DFT results

With DFT (r2SCAN), we obtain for a neutral O vacancy (VO) in Ti7Sr2O16 (R-3) (6c site (0, 0, 0.43), under O-rich conditions) an unrelaxed E_form of 5.09 eV and a change in total magnetization of 2 Bohr magnetons.